r2SCAN, quasi-harmonic to first order, at constant pressure, with the electrons' part, if any gives hexagonal Ta5N6 [P6_3/mcm] a Cp(300 K) from r2SCAN of 208 J/(mol K).

r2SCAN, quasi-harmonic to first order, at constant pressure, with the electrons' part, if any gives cubic Cs2HgPdF6 [Fm-3m] a Cp(300 K) from r2SCAN of 237 J/(mol K).

r2SCAN, quasi-harmonic to first order, at constant pressure, with the electrons' part, if any predicts that orthorhombic LiRhAl2 [Cmcm] has a Cp(300 K) from r2SCAN of 87.2 J/(mol K).

r2SCAN, quasi-harmonic to first order, at constant pressure, with the electrons' part, if any gives Pd6As [P4/mmm] a Cp(300 K) from r2SCAN of 174.3 J/(mol K).

r2SCAN, quasi-harmonic to first order, at constant pressure, with the electrons' part, if any predicts that rhombohedral AuScO2 [R-3m] has a Cp(300 K) from r2SCAN of 80.8 J/(mol K).

r2SCAN, quasi-harmonic to first order, at constant pressure, with the electrons' part, if any gives monoclinic Nd2CoGe2 [C2/m] a Cp(300 K) from r2SCAN of 123.5 J/(mol K).

r2SCAN, quasi-harmonic to first order, at constant pressure, with the electrons' part, if any predicts that triclinic Rb2Li2GeO4 [P-1] has a Cp(300 K) from r2SCAN of 182.7 J/(mol K).

r2SCAN, quasi-harmonic to first order, at constant pressure, with the electrons' part, if any gives monoclinic Ca2Ge3O8 [C2/m] a Cp(300 K) from r2SCAN of 240 J/(mol K).

r2SCAN, quasi-harmonic to first order, at constant pressure, with the electrons' part, if any gives tetragonal AgZn2AlTe4 [I-42m] a Cp(300 K) from r2SCAN of 192.0 J/(mol K).

Experiment gives InN (wurtzite, P63mc) a heat capacity of 41.8 J/(mol K) (300 K). r2SCAN, quasi-harmonic to first order, at constant pressure, with the electrons' part, if any gives InN [F-43m] a Cp(300 K) from r2SCAN of 39.2 J/(mol K).

r2SCAN, quasi-harmonic to first order, at constant pressure, with the electrons' part, if any gives calcite-type ScBO3 a Cp(300 K) from r2SCAN of 79.0 J/(mol K).

r2SCAN, quasi-harmonic to first order, at constant pressure, with the electrons' part, if any gives orthorhombic ScTi3N4 [Cmmm] a Cp(300 K) from r2SCAN of 152.0 J/(mol K).

r2SCAN, quasi-harmonic to first order, at constant pressure, with the electrons' part, if any predicts that hexagonal Sc2Cu17 [P6_3/mmc] has a Cp(300 K) from r2SCAN of 466 J/(mol K).

r2SCAN, quasi-harmonic to first order, at constant pressure, with the electrons' part, if any gives L21 Fe2TiSi a Cp(300 K) from r2SCAN of 84.8 J/(mol K).

r2SCAN, quasi-harmonic to first order, at constant pressure, with the electrons' part, if any gives tetragonal AgZn2AlS4 [I-42m] a Cp(300 K) from r2SCAN of 179.2 J/(mol K).

r2SCAN, quasi-harmonic to first order, at constant pressure, with the electrons' part, if any gives cubic Ni3Cu [Pm-3m] a Cp(300 K) from r2SCAN of 96.8 J/(mol K).

In the lab, NbO2 (I41/a) shows a heat capacity of 57.5 J/(mol K) (298 K). r2SCAN, quasi-harmonic to first order, at constant pressure, with the electrons' part, if any gives monoclinic NbO2 [P2_1/c] a Cp(300 K) from r2SCAN of 57.3 J/(mol K).

r2SCAN, quasi-harmonic to first order, at constant pressure, with the electrons' part, if any predicts that orthorhombic CaZn2O3 [Cmc2_1] has a Cp(300 K) from r2SCAN of 122.4 J/(mol K).

r2SCAN, quasi-harmonic to first order, at constant pressure, with the electrons' part, if any gives triclinic Sr5La5CuNi4O20 [P1] a Cp(300 K) from r2SCAN of 756 J/(mol K).

r2SCAN, quasi-harmonic to first order, at constant pressure, with the electrons' part, if any gives orthorhombic LiTi2N3 [Cmcm] a Cp(300 K) from r2SCAN of 106.8 J/(mol K).

r2SCAN, quasi-harmonic to first order, at constant pressure, with the electrons' part, if any gives hexagonal Nb12InPbSi4C6 [P-6] a Cp(300 K) from r2SCAN of 506 J/(mol K).

r2SCAN, quasi-harmonic to first order, at constant pressure, with the electrons' part, if any gives triclinic V2OF5 [P1] a Cp(300 K) from r2SCAN of 160.8 J/(mol K).

r2SCAN, quasi-harmonic to first order, at constant pressure, with the electrons' part, if any predicts that GdGaO3 [Pnma] has a Cp(300 K) from r2SCAN of 100.5 J/(mol K).

r2SCAN, quasi-harmonic to first order, at constant pressure, with the electrons' part, if any predicts that wurtsalt ZnZrN2 has a Cp(300 K) from r2SCAN of 79.2 J/(mol K).